- TiFe on Si(111): r2SCAN with HSE06 band edges (remark: this method failed its lab check) n-type Schottky barrier height 0.41 eV, p-type Schottky barrier height 0.71 eV
- rhombohedral RbYS2(0001)/cubic CaS(100): r2SCAN+rVV10 ideal work of separation (W_sep) 0.158 J/m^2, shortest film–substrate distance 3.60 Å, interface dipole -0.507 eV
- PuAcN3 [No. 12]: hybrid DFT (HSE06) calculated energy gap 1.7 eV
- SbN2Se2 [C2/m]: r2SCAN+rVV10 electronic density of states N(EF) with SO coupling 0.47 per eV per atom
- GeSi3 [No. 115]: r2SCAN + spin-orbit coupling valence-band spin-orbit splitting ΔSO 0.11 eV, energy separation of the spin-split valence bands 0.00 meV, spin-orbit-induced spin splitting in the conduction band 0.00 meV
- Mn3Cr2Ti [No. 123]: DFT (r2SCAN) G 65.1 GPa, Young modulus 154 GPa, negative ratio of transverse to axial strain 0.18, ρ 6.17 g/cc, bulk modulus 80.0 GPa, AU 0.57
- PuRbCsCl4 [No. 107]: r2SCAN+rVV10 ΔEf -2.3 eV atom⁻¹
- MnNi14Cu [P4/mmm]: DFT (r2SCAN) partial DOS of Mn 3d states at EF per eV and Mn atom 0.27, partial DOS of Ni 3d states at EF per eV and Ni atom 1.01, partial DOS of Cu 3d states at EF per eV and Cu atom 0.20
- Nb2Ni3RhZn2 [Pn-3m]: DFT (r2SCAN) G 31 GPa, Young modulus 87 GPa
- OsCeNaH6 [No. 216]: DFT (r2SCAN) magnetic polarization J 0.12 T
- ZrRb2F4Cl2 [No. 12]: DFT-PBEsol ΔEf -2.9 eV atom⁻¹
- Mo2NbTa6 [No. 12]: DFT (r2SCAN) imaginary part of the dielectric constant due to interband transitions at 0.5 eV 107, imaginary part of the dielectric constant due to interband transitions at 0.75 eV 55, imaginary part of the dielectric constant due to interband transitions at 1 eV 42, imaginary part of the dielectric constant due to interband transitions at 1.25 eV 27, imaginary part of the dielectric constant due to interband transitions at 1.5 eV 20, imaginary part of the dielectric constant due to interband transitions at 2 eV 19